Calculated properties

When Ga3NP2 (space group P63mc, No. 186) (in the Al3NP2 lattice) is calculated with r2SCANh, the theoretical minimum vertical band gap is 0.202 eV. When SmCoB5O10 (space group P21/c) is calculated with HSE06 hybrid DFT (remark: 4f levels left out), the theoretical Eg is 5.02 eV. We ran DFT (PBEsol) on a Pb-for-In substitution (next to 4 P) in In3AgP2Se2 (space group P-4m2, No. 115) (site fraction 1/12) and found that its energy of substitution is 1.37 eV. We ran r2SCAN+rVV10 on amorphous Sn52Si26Zn22 oxide (remark: a learned potential made the glass) and found that its average Born effective charge of O is -1.92 e, its average Born effective charge of Si is 3.37 e, its average Born effective charge of Sn is 3.92 e and its average Born effective charge of Zn is 2.21 e. We ran r2SCAN+rVV10 on ordered CaTe0.75S0.25 (space group P2/c, No. 13) and found that its ΔHf is -2.02 eV per atom. We ran r2SCAN meta-GGA on ordered Hf0.2Ti0.8Zn (space group P4/mmm, No. 123) and found that its DOS at the Fermi level is 0.25 per eV per atom. When Sr4GeP4 (space group P42/nmc) is calculated with r2SCAN+rVV10 (remark: without LO-TO splitting), the maximum zone-center phonon frequency (no LO-TO splitting) is 334 cm^-1. When BAlPSb (space group I212121, No. 24) is calculated with r2SCAN meta-GGA, the atomic volume is 19.2 A^3/atom.